Computed values

## Zn₂AuGe (No. 216)
r2SCAN results
density: 9.927 g/cm³
mean distance to the nearest neighbour: 2.791 Å
lattice constant a: 6.446 Å
mean distance from the Zn site to its 8 nearest neighbours: 2.791 Å

## LuZrGe (No. 139)
r2SCAN results
density: 8.59 g/cm³
energy above competing phases: 54 meV/atom
cohesive energy: 5.37 eV/atom
states at Fermi level: 0.89 per eV per atom

## RbSrI₃ (No. 62)
r2SCAN results
density: 3.86 g/cm³
energy above competing phases: 7 meV/atom
cohesive energy: 3.14 eV/atom

## MgB₂N₂ (No. 166)
r2SCAN results
density: 3.40 g/cm³
energy above competing phases: 409 meV/atom
cohesive energy: 5.43 eV/atom

## Mn₂NiBe (No. 99)
r²SCAN+rVV10 results
density: 6.67 g/cm³
energy above competing phases: 61 meV/atom
cohesive energy: 4.11 eV/atom
states at Fermi level: 0.52 per eV per atom

## Sc3Cr2Si3 (Cmcm)
r2SCAN results
density: 3.86 g/cm³
cohesive energy: 4.76 eV/atom
states at Fermi level: 0.34 per eV per atom

## Cs₃Co₂Fe₃O₁₀ (No. 18)
r²SCAN+U results
density: 3.74 g/cm³
energy above competing phases: 45 meV/atom

## ScRuAl (Cmcm)
r2SCAN results
density: 5.79 g/cm³
cohesive energy: 5.28 eV/atom
states at Fermi level: 0.84 per eV per atom

## Tl₂PdCl₄ (No. 123)
r²SCAN+rVV10 results
density: 5.26 g/cm³
energy above competing phases: 11 meV/atom
cohesive energy: 3.07 eV/atom

## Sc2RuHg (P4/mmm)
r2SCAN results
density: 8.62 g/cm³
energy above competing phases: -24 meV/atom
cohesive energy: 4.32 eV/atom
states at Fermi level: 0.46 per eV per atom

## BaCdSiSe₄ (No. 40)
r²SCAN+rVV10 results
density: 4.83 g/cm³
energy above competing phases: -7 meV/atom
cohesive energy: 3.93 eV/atom

## BaSrTi2O6 (Cm)
PBE results
density: 5.358 g/cm³
mean distance to the nearest neighbour: 2.050 Å
lattice constant a: 5.680 Å
lattice constant b: 5.659 Å
lattice constant c: 8.034 Å
β of the conventional cell: 90.35 °

## Co₃F₇ (No. 2)
r²SCAN+U results
density: 4.07 g/cm³
energy above competing phases: 65 meV/atom

## MgBeF₄ (No. 63)
r²SCAN+rVV10 results
density: 2.93 g/cm³
cohesive energy: 5.21 eV/atom

## AgBPO₂F₅ (No. 1)
r2SCAN results
density: 3.10 g/cm³
energy above competing phases: 25 meV/atom
cohesive energy: 4.71 eV/atom

## Tl₂WO₄ (No. 164)
PBE results
density: 7.21 g/cm³
energy above competing phases: -161 meV/atom
cohesive energy: 5.21 eV/atom
experiment: Tl2WO4 (hexagonal): density 7.854 g/cm³

## Ta₃HfC₄ (No. 139)
PBEsol results
density: 14.25 g/cm³
mean distance to the nearest neighbour: 2.233 Å
lattice constant a: 4.475 Å
lattice constant c: 8.953 Å
mean distance from the Hf site to its 6 nearest neighbours: 2.242 Å

## LaCu (No. 63)
r2SCAN results
density: 6.77 g/cm³
energy above competing phases: 15 meV/atom
cohesive energy: 4.06 eV/atom
states at Fermi level: 0.76 per eV per atom

## Sc₃RhO₆ (No. 148)
r²SCAN+rVV10 results
density: 4.79 g/cm³
cohesive energy: 6.61 eV/atom

## Sm₃TaO₇ (No. 38)
PBEsol results
density: 8.16 g/cm³

## SrAgP (No. 194)
r2SCAN results
density: 5.38 g/cm³
energy above competing phases: -56 meV/atom
cohesive energy: 3.57 eV/atom

## SbTe (No. 164)
r²SCAN+rVV10 results
density: 6.39 g/cm³
energy above competing phases: 2 meV/atom
cohesive energy: 2.76 eV/atom
states at Fermi level: 0.02 per eV per atom

## Co₈P (No. 65)
r2SCAN results
density: 8.39 g/cm³
cohesive energy: 4.61 eV/atom
states at Fermi level: 0.701 per eV per atom

## NaCuCO₃ (No. 62)
r²SCAN+rVV10 results
density: 3.57 g/cm³
energy above competing phases: 33 meV/atom
cohesive energy: 5.03 eV/atom